Simulation summary

Within PBEsol, Pd5AgS in P4/mmm is found to have a Hill-averaged shear modulus GH of 48.19 GPa, a VRH Young's modulus of 132.3 GPa, an elastic modulus C11 of 226.7 GPa, an elastic modulus C12 of 167.6 GPa, an elastic modulus C13 of 130.4 GPa and an elastic modulus C33 of 252.7 GPa.

Within r²SCAN+U+rVV10, FeRu2(CO)6Cl6·2H2O in #14 is found to have an E_hull of 34 meV per atom and a D_calc of 2.48 g/cm3.

Bi2CdF12 in #2 was studied in HSE06, where its calculated band gap equals 4.49 eV.

SnReO4Cl in #31 was studied in r²SCAN+rVV10, where its minimum rhenium–oxygen bond distance d_min equals 1.71 angstrom, its minimum tin–oxygen bond distance d_min equals 2.25 angstrom and its minimum tin–chlorine bond distance d_min equals 2.59 angstrom.

Within r2SCAN, Hg3OCl4 in P213 is found to have a specific isochoric heat capacity cv at T = 298 K of 0.243 J/g·K.

Sc2AuAl3 in #166 was studied in r2SCAN, where its compression modulus equals 108 GPa.

VSbF10 in P-1 was studied in r²SCAN+rVV10 shifted to the HSE06 gap, where its n (λ = 589 nm, E at 38° to b) equals 1.54, its refractive index at 589 nm in a direction 3° from the a axis equals 1.58 and its RI at 589 nm (42° from the c axis) equals 1.63.

The (110) surface of CaMgPt2P2 in Pmc21 was studied in r2SCAN, where its specific surface energy equals 1.13 J/m2.

Within r2SCAN, a neutral vacant gold site (VAu) (7-fold site) in Au7Al3 in #186 (40-atom supercell) is found to have a near-Fermi-level density of states (DOS, window half-width ≈ 0.4 eV) of 0.274 states/eV per atom.

CaB3O4(OH)3·H2O in #4 was studied in r²SCAN shifted to the HSE06 gap, where its b-axis refractive index at 589 nm equals 1.59, its refractive index at 589 nm in a direction 29° from the a axis equals 1.59 and its RI at 589 nm (49° from the c axis) equals 1.61. In experiments on Ca2B6O11(H2O)5 (colemanite, P21/c), the refractive index is 1.592 (at 589 nm).

B-terminated W2B(001) covered by Pb(111) was studied in r²SCAN+rVV10, where its interfacial work of separation equals 1.38 J/m2, its adhesion work (no more than twice the surface energy of the metal) equals 0.93 J/m2, its Young contact angle θY equals 0 degrees and its interfacial separation equals 2.14 angstrom.

Sr4CaO5 in #87 (300 K) was studied in r2SCAN, where its phononic part of the thermal conductivity for heat flow along the crystallographic a axis equals 6.3 W m-1 K-1, its b-axis lattice thermal conductivity equals 6.3 W m-1 K-1 and its κL along c equals 6.7 W m-1 K-1.